{"formula": "YSi3N5", "sg": "P212121, No. 19", "case": "substitutional Mg on the Y site (Mg_Y)", "xc": "DD-RSH-CAM", "remark": "further charges may be stable", "transition level above valence band (0/-1) [eV]": 1.60, "transition level below conduction band (0/-1) [eV]": 4.30}
{"formula": "AgHgGa2O4", "sg": "P-6m2, No. 187", "xc": "SevenNet-l3i5 (machine-learned potential)", "shear modulus (Hill average) [GPa]": 36.22, "Young's modulus (Hill average) [GPa]": 98.38, "elastic constant C11 [GPa]": 197.8, "elastic constant C12 [GPa]": 81.30, "elastic constant C13 [GPa]": 52.46, "elastic constant C33 [GPa]": 276.6}
{"formula": "HgCu4", "sg": "I4/m, No. 87", "xc": "HISS", "remark": "without LO-TO splitting", "top optical phonon [cm-1]": 185}
{"formula": "As2Te3(100) [C2/m]/PbS(100) [Fm-3m]", "xc": "r2SCAN+rVV10", "work of separation [J/m²]": 0.260, "shortest distance across [Å]": 3.26, "interface dipole [eV]": 0.0912}
{"formula": "FrPmSe2", "sg": "R-3m, No. 166", "xc": "HSE06 hybrid DFT", "remark": "4f levels left out", "theoretical band gap [eV]": 2.55}
{"formula": "DyMgSn", "sg": "I4/mmm, No. 139", "xc": "r2SCAN meta-GGA", "absorption of a small sphere in water (400 to 700 nm) [μm²/μm³]": 14, "absorption of a small sphere in water (700 to 1350 nm) [μm²/μm³]": 7.1}
{"formula": "K2Cu2PaS4", "sg": "C2/m, No. 12", "xc": "r2SCAN meta-GGA", "sizes of spin moments (with spin-orbit coupling, Pa) [μB]": 0.66}
{"formula": "Ag2B2Se3S", "sg": "C2", "xc": "r2SCAN meta-GGA", "electron density of states mass [m_e]": 0.32, "effective density of conduction states at 300 K [per cm³]": 4.5e+18, "distance to the next conduction band [eV]": 0.39, "hole mass [m_e]": 0.91, "hole density of states mass [m_e]": 2.3, "effective density of valence states at 300 K [per cm³]": 9e+19}
{"formula": "Ni5Pt2", "sg": "C2/c, No. 15", "xc": "r2SCAN meta-GGA", "plasma frequency [eV]": 4.68, "rms Fermi velocity [×10⁵ m/s]": 3.18, "resistivity times mean free path [×10⁻¹⁶ Ω m²]": 9.65, "lowest plasma frequency [eV]": 4.56, "highest plasma frequency [eV]": 4.84, "resistivity times mean free path along best axis [×10⁻¹⁶ Ω m²]": 8.83}
{"formula": "Sc4HfAs5", "sg": "Immm, No. 71", "xc": "r2SCAN meta-GGA", "colour CIELAB (L*)": 70, "colour CIELAB (a*)": -2, "colour CIELAB (b*)": 0.00, "colour CIELAB (C*)": 2}
{"formula": "CoGe2", "sg": "Cmce, No. 64", "case": "(100)-plane biaxial strain: +3%", "xc": "r2SCAN meta-GGA", "volume [Å³/atom]": 14.6}
{"formula": "BaSr2O3", "sg": "Immm, No. 71", "case": "substitutional Er on the Sr site (Er_Sr), growth conditions giving the lowest defect formation energy", "xc": "r2SCAN with HSE06 band edges", "formation energy with Fermi level in mid gap [eV]": -1.03}
{"formula": "Hf4PtSe6Te4", "sg": "P3m1, No. 156", "xc": "rVV10", "density of states within about 0.4 eV of the Fermi level [states/eV per atom]": 0.240, "shear modulus (Hill average) [GPa]": 20.20, "Young's modulus (Hill average) [GPa]": 50.40, "elastic constant C11 [GPa]": 95.95, "elastic constant C12 [GPa]": 23.09, "elastic constant C13 [GPa]": 15.45}
{"formula": "C4H10O6Zn", "sg": "C2/c", "xc": "r2SCAN+rVV10", "elastic constant (C46) [GPa]": -4.2}
{"formula": "Mg3Au2Ga3", "sg": "Cmcm", "xc": "r2SCAN meta-GGA", "width of hyperbolic range [eV]": 0.00, "mean interband ε2 from 800 to 2500 nm": 51}
{"formula": "K2NaAlBi2", "sg": "Ibam, No. 72", "xc": "r2SCAN+rVV10", "theoretical least direct gap with spin-orbit coupling [eV]": 0.50}
{"formula": "Cu2AlGaTe4", "sg": "I-4", "xc": "DFT-LDA", "lowest optical phonon at the zone centre (negative if imaginary) [cm⁻¹]": 59.14}
{"formula": "Sr2PtScO6", "sg": "Fm-3m", "xc": "r2SCAN meta-GGA", "volume [Å³/atom]": 12.8}
{"formula": "C5H4LiNO3S", "sg": "P-1, No. 2", "xc": "r2SCAN+rVV10", "elastic constant (C45) [GPa]": 3.0, "elastic constant (C46) [GPa]": -2.4, "elastic constant (C56) [GPa]": -3.3}
{"formula": "TiO2(100) [P42/mnm]/PbBrF(001) [P4/nmm] heterojunction", "xc": "r2SCAN+rVV10 with HSE06 band edges", "valence offset (film less substrate) [eV]": -0.683, "conduction offset (film less substrate) [eV]": -0.570}
{"formula": "BaLu2O4", "sg": "Pnma, No. 62", "case": "O 1s photoelectron line", "xc": "HSE06 hybrid DFT", "binding energy from the valence band top [eV]": 526.20}
{"formula": "SiC glass (atomic ratio Si:C = 64:36, 2.368 g/cm3)", "xc": "r2SCAN+rVV10", "remark": "a learned potential made the glass", "pressure [GPa]": -4.8}
{"formula": "beta-Ni2P2O7", "xc": "r2SCAN meta-GGA", "mean distance from the Ni site to its 6 nearest neighbours [Å]": 2.091}
{"formula": "AuPd2", "sg": "I4/mmm, No. 139", "xc": "revTPSS", "density of states within about 0.2 eV of the Fermi level [states/eV per atom]": 1.355, "mean Fermi velocity [10⁵ m/s]": 2.944}
{"formula": "Ge–Te–Se glass (20 at.% Ge, 51 at.% Te and 29 at.% Se)", "xc": "r2SCAN with HSE06's shift", "remark": "a learned potential made the glass; this method failed a lab check: Tauc gap, between like materials", "theoretical Tauc gap [eV]": 0.837}
{"formula": "TiNiZn2", "sg": "F-43m, No. 216", "xc": "r2SCAN meta-GGA", "energy of formation [eV/atom]": -0.31}
{"formula": "ZnP2S6", "sg": "C2/c, No. 15", "case": "substitutional Dy on the Zn site (Dy_Zn), growth conditions giving the lowest defect formation energy", "xc": "r2SCAN with HSE06 band edges", "formation energy with Fermi level in mid gap [eV]": 1.78}
{"formula": "PbZn2O4", "sg": "Cmmm", "xc": "r2SCAN meta-GGA", "bulk modulus [GPa]": 148}
{"formula": "BaYCuTe3", "sg": "Cmcm", "case": "self-trapped electron", "xc": "r2SCAN+rVV10", "remark": "no self-trapped carrier was found", "trapping energy [eV]": 0.00}
{"formula": "Ni–Ta–Si glass (68 at.% Ni, 5 at.% Ta and 27 at.% Si)", "xc": "r2SCAN meta-GGA", "remark": "a learned potential made the glass; this method failed its lab check", "total thermal conductivity (600 K) [W/(m K)]": 10.9}
{"formula": "CsBiSnS3", "sg": "P21/m, No. 11", "xc": "r2SCAN+rVV10", "mean Bader charge (Cs) [e]": 0.82, "mean Bader charge (Bi) [e]": 1.38, "mean Bader charge (Sn) [e]": 0.87, "mean Bader charge (S) [e]": -1.02}
{"formula": "Ba6RhPt2Au", "sg": "R3, No. 146", "xc": "r2SCAN meta-GGA", "magnetisation [T]": 0.010, "spin polarisation at Fermi level [%]": -26}